Within DFT (r2SCAN), LaTa$_6$Mo$_2$C$_8$ [P$\bar{1}$] is found to have a total spin moment of 0.00 μB per formula unit.

Within DFT (r2SCAN), V$_2$MnRu$_2$Ir [I4/mmm] (remark: not the ground state) is found to have a total spin moment of 5.49 μB per formula unit.

Cu$_5$SiAsS$_7$ [P2$_1$] was studied in DFT (r2SCAN), where its total spin moment equals 0.00 μB per formula unit.

Th$_3$UO$_8$ [R$\bar{3}$m] was studied in r2SCAN+U (remark: the magnetic order is undecided), where its total spin moment equals 2.00 μB per formula unit.